Ac2 Mg1 O6 Rh1 (P21/c)
functional: DFT (r2SCAN)
net magnetic moment: 0.1 μB per atom

Sc2Rh4Pd2B (I4/mmm)
functional: DFT (r2SCAN)
net magnetic moment: 0.1 μB per atom

Eu2 Li1 Mg1 (P4/mmm)
functional: r2SCAN+rVV10
net magnetic moment: 0.0 μB per atom

CaNiMnGe2 (I-4m2)
functional: LAK
net magnetic moment: 0.7 μB per atom

Co1 Cr4 Li1 S8 (F-43m)
functional: DFT (r2SCAN)
net magnetic moment: 0.6 μB per atom

Ni1 Pd3 Se6 (R3)
functional: DFT (r2SCAN)
net magnetic moment: 0.0 μB per atom

Cs2 F5 Mn1 (P4/mmm), +1.5% equibiaxial strain in (001), other strain components zero
functional: DFT (PBEsol)
remark: not the ground state
net magnetic moment: 0.5 μB per atom

Ni4 Y1 Zn1 (P-6m2)
functional: DFT (r2SCAN)
net magnetic moment: 0.0 μB per atom